{"formula": "tetragonal tungsten oxytetrabromide", "sg": "I4, #79", "xc": "optPBE-vdW", "calculated VBM–CBM gap [eV]": 1.06}
{"formula": "monoclinic Rb₂LiBP₂", "sg": "C2/m, #12", "xc": "HSE06 hybrid DFT", "calculated VBM–CBM gap [eV]": 2.39}
{"formula": "hexagonal NaRbLa₂O₄", "sg": "P6̄m2, #187", "xc": "DSH", "calculated VBM–CBM gap [eV]": 6.35}
{"formula": "rhombohedral Ag₃NbS₃Se", "sg": "R3m, #160", "case": "in the unit cell of Ag₃VS₃Se", "xc": "HSE06 hybrid DFT", "calculated VBM–CBM gap [eV]": 2.50}
{"formula": "ZrPt3", "sg": "R-3m", "xc": "MS2", "calculated VBM–CBM gap [eV]": 0.00}
{"formula": "orthorhombic Ho₂CuB₈O₁₆", "sg": "Pbam, #55", "xc": "HSE06 hybrid DFT", "remark": "4f levels left out", "calculated VBM–CBM gap [eV]": 4.58}
{"formula": "Cd2PbZnSTe3", "sg": "Amm2", "xc": "r²SCANh+SOC", "calculated VBM–CBM gap [eV]": 0.77}
{"formula": "Ba2PtCu", "sg": "P21/m", "xc": "HSE06 hybrid DFT", "calculated VBM–CBM gap [eV]": 0.00}
{"formula": "trigonal cesium hexafluorostannate", "sg": "P3̄m1, #164", "xc": "HSE06 hybrid DFT", "calculated VBM–CBM gap [eV]": 8.01}
{"formula": "monoclinic thallium molybdate", "sg": "C2, #5", "xc": "r2SCAN meta-GGA", "calculated VBM–CBM gap [eV]": 3.51}
{"formula": "NaCl-type mercury polonide", "xc": "HSE06 hybrid DFT", "calculated VBM–CBM gap [eV]": 0.00}
{"formula": "orthorhombic vanadium pentasulfide", "sg": "Fdd2, #43", "xc": "HSE06 hybrid DFT", "calculated VBM–CBM gap [eV]": 1.93}
{"formula": "monoclinic Bi₅In₂O₁₂", "sg": "C2/m, #12", "xc": "r2SCAN meta-GGA", "calculated VBM–CBM gap [eV]": 0.00}
{"formula": "monoclinic Ga₄NAs₃", "sg": "Cm, #8", "xc": "DFT (PBEsol)", "calculated VBM–CBM gap [eV]": 0.00}
{"formula": "orthorhombic ZrTiGe₂O₈", "sg": "Immm, #71", "xc": "TPSS", "calculated VBM–CBM gap [eV]": 1.53}
{"formula": "trigonal Rb₃MgCd₂Cl₉", "sg": "P3̄m1, #164", "xc": "HSE06 hybrid DFT", "calculated VBM–CBM gap [eV]": 4.14}
{"formula": "monoclinic Li₄Ba₂SrCaP₄", "sg": "C2/m, #12", "case": "-0.75% [100] uniaxial strain", "xc": "DFT (PBEsol)", "calculated VBM–CBM gap [eV]": 0.67}
{"formula": "monoclinic Ag₂HgSiS₃Te(010) surface", "sg": "Cm, #8", "case": "d_slab = 7.9 Å", "xc": "DFT (PBEsol)", "calculated VBM–CBM gap [eV]": 1.51}
{"formula": "Hf2Zr3Se4Te6", "sg": "Cm", "case": "sheet, 1 layer", "xc": "rev-vdW-DF2", "calculated VBM–CBM gap [eV]": 0.00}
{"formula": "AgCu2NbSe4", "sg": "P-42m", "xc": "r2SCAN meta-GGA", "calculated VBM–CBM gap [eV]": 1.44}
{"formula": "tetragonal RbAuSe₂", "sg": "P4/mbm, #127", "xc": "DD-r²SCANH", "calculated VBM–CBM gap [eV]": 2.03}
{"formula": "cubic Sr₆TaS₈", "sg": "Fm3̄m, #225", "xc": "DFT (PBEsol)", "calculated VBM–CBM gap [eV]": 0.00}
{"formula": "SnZnS2", "case": "sheet, two layers, parallel, S over S", "xc": "r²SCAN+rVV10", "calculated VBM–CBM gap [eV]": 0.00}
{"formula": "V3Co", "sg": "Pm-3n", "xc": "rSCAN", "calculated VBM–CBM gap [eV]": 0.00}